formula & symmetry & case & functional & remark & result \\
\hline
Zr4RuCu & P4/mmm & - & r2SCAN meta-GGA & - & B$_0$ 126 GPa \\
thorium(IV) nitride (Th$_3$N$_4$) & R$\bar{3}$m, No. 166 & - & r2SCAN meta-GGA & - & B$_0$ 155 GPa \\
Pd$_6$Cu$_2$Zn & Fmmm, No. 69 & - & r²SCAN+rVV10 & - & E$_f$ -0.2 eV/atom \\
LaNiIrSn$_2$ & P4/nmm, No. 129 & - & r2SCAN meta-GGA & - & C$_{abs}$/V of a small sphere in water (400–700 nm) 17 μm²/μm³; C$_{abs}$/V of a small sphere in water (700–1350 nm) 6.4 μm²/μm³ \\
CaAuAs & P63/mmc & - & r2SCAN meta-GGA & metallic, and in good metals electrons carry most of the heat & K/μ 2.18; longitudinal wave speed c$_L$ 3.80 km/s; shear sound velocity 2.03 km/s; average acoustic velocity 2.27 km/s; T$_{Debye}$ 239 K; minimum lattice thermal conductivity κ$_{min}$ 0.55 W/(m·K) \\
ScPtGa$_5$ & P4/mmm, No. 123 & - & r2SCAN meta-GGA & - & reflectivity at 450 nm 58 %; reflectivity at 550 nm 60 %; reflectivity at 633 nm 59 %; reflectivity at 650 nm 58 % \\
Cs$_6$OTe$_2$ & P$\bar{3}$m1, No. 164 & at 0.5 GPa & HSE06 hybrid DFT & - & a 8.181 Å; cell length c 6.535 Å; crystallographic density D$_x$ 4.684 g/cc; average nearest-neighbor distance ⟨d$_{NN}$⟩ 3.082 Å; ⟨d$_{NN}$⟩ (Te site, 12-fold coordination) 4.045 Å \\
SrSn$_3$Te$_4$ & P4/mmm, No. 123 & - & r²SCAN+rVV10 & - & volume per atom 33 Å^3/atom \\